O6Pb2SbTa [No. 38] | DFT-PBEsol | unit cell volume (Z = 2) 307.4 Å³
Ba3P4S16Tb2 [No. 60] | DFT (r2SCAN) | unit cell volume (100 atoms) 2543 Å³
CLu4O3 [No. 65] | DFT (r2SCAN) | unit cell volume 213.6 Å³ | number of formula units Z 2
CNNbTa [No. 8] | LAK | unit cell volume (Z = 6) 270.5 Å³
cadmium tin sulfide CdSn4S5 [No. 139] | SevenNet-l3i5 (machine-learned potential) | unit cell volume 490.8 Å³ | number of atoms in the cell 20
As2BiCa4Mg2Sb [No. 8] | LAK | unit cell volume 578.9 Å³ | number of atoms in the cell 20 | volume per atom 28.95 Å³
AuBrCs3I [No. 44] | optPBE-vdW | unit cell volume (12 atoms) 632.0 Å³
PZT 50/50 [No. 25] | DFT-PBEsol | unit cell volume (10 atoms) 135.8 Å³
ZrSe3 [P21/m] | PBE+D3(BJ) | unit cell volume (8 atoms) 184.3 Å³ | volume per atom 23.04 Å³
CHf2N2Nb2 [No. 44] | DFT (r2SCAN) | unit cell volume (Z = 2) 179.9 Å³ | volume per atom 12.85 Å³
lithium tantalum nitride LiTaN2 [No. 62] | DFT (r2SCAN) | unit cell volume 161.0 Å³ | number of formula units Z 4
wurtzite aluminum phosphide [No. 186] | DFT-PBE | unit cell volume (4 atoms) 83.54 Å³ | volume per atom 20.89 Å³
Ba4GeAs [P4/mmm] | DFT-PBEsol | unit cell volume (Z = 1) 237.5 Å³ | volume per atom 39.59 Å³
CGe2PbSi3Sn [No. 6] | optB88-vdW | unit cell volume (Z = 1) 182.2 Å³
lithium strontium bismuth oxide LiSr2BiO [No. 123] | DFT (r2SCAN) | unit cell volume (Z = 1) 120.2 Å³
Mg3NiPd2 [P4/mmm] | optB86b-vdW | unit cell volume 90.65 Å³ | number of formula units Z 1
MgIn7 [Fm-3m] | SevenNet-l3i5 (machine-learned potential) | unit cell volume (Z = 4) 855.3 Å³
Cu3Ag2Zn intermetallic [No. 65] | MACE-MPA-0 (machine-learned potential) (remark: doubtful: it relaxed to a cell whose proportions differ from the given one's by over 8%) | unit cell volume 345.8 Å³ | number of formula units Z 4 | volume per atom 14.41 Å³
ruthenium tungsten oxide RuWO5 [No. 38] | DFT-PBEsol | unit cell volume (14 atoms) 179.4 Å³
cesium actinium tin sulfide CsAcSnS3 [No. 11] | r2SCAN+rVV10 | unit cell volume (12 atoms) 426.2 Å³ | volume per atom 35.52 Å³
AsRhTe [No. 61] | r2SCAN+rVV10 | unit cell volume (24 atoms) 481.9 Å³
alpha-IrV [No. 65] | DFT (r2SCAN) | unit cell volume (8 atoms) 109.2 Å³
germanium disulfide [No. 137] | rev-vdW-DF2 | unit cell volume (Z = 2) 133.4 Å³ | volume per atom 22.24 Å³
L12 Ga3Sc | DFT-PBEsol | unit cell volume 66.42 Å³ | number of atoms in the cell 4
ReIrAl3 intermetallic [No. 123] | DFT (r2SCAN) | unit cell volume 278.0 Å³ | number of formula units Z 4 | volume per atom 13.90 Å³
indium aluminum oxide InAl3O6 [No. 8] | MACE-MPA-0 (machine-learned potential) | unit cell volume 217.6 Å³ | number of formula units Z 2
PdAuPb4 intermetallic [No. 97] | PET-OMAD-S (machine-learned potential) | unit cell volume (Z = 2) 289.8 Å³
C15 LuRh2 [No. 227] | r2SCAN+D4 | unit cell volume (Z = 8) 404.2 Å³ | volume per atom 16.84 Å³
ordered Ge0.75Sn0.25 [No. 11] | DFT-PBEsol | unit cell volume 205.2 Å³ | number of atoms in the cell 8
Nd2PSi [No. 63] | hybrid DFT (HSE06) | unit cell volume 401.0 Å³ | number of formula units Z 4
V2GaB [R3m] | DFT (r2SCAN) | unit cell volume (hexagonal axes, 12 atoms) 148.6 Å³ | volume per atom 12.38 Å³
scandium indium telluride Sc3In2Te6 [No. 12] | DFT (r2SCAN) | unit cell volume 693.2 Å³ | number of formula units Z 2